First-principles data

Calculations on a H interstitial defect (H(i)) in MgZnSn2As4 (I-4, No. 82) with DFT-HSE06 yield a (+/0) donor level above the valence band of 0.97 eV and a (+/0) donor level below the conduction band of 0.00 eV.